Calculated properties

formula & theory & cell volume V [Å³] & number of atoms in the cell \\
\hline
dhcp FeH & DFT (PBEsol) & 50.17 & 8 \\